compound	symmetry	case	theory	result
LiCoF4	P21/c	(11-1) surface, ending in F over LiCoF2, from the bulk band edges	r2SCAN+U	surface electron affinity χ 7.0 eV
rhombohedral SrSiF6	#166	-	GW (G0W0 from r2SCAN)	calculated band-gap energy 12.8 eV